Calculated properties

Crystal  Space group  Theory  Remark  ΔH_mix relative to ScN (Fm-3m) and AlN (Fm-3m) [meV per atom]
ordered Sc₀.₅Al₀.₅N  P4/mmm  DFT-PBE  doubtful: it includes the strain energy of another functional's geometry  173.4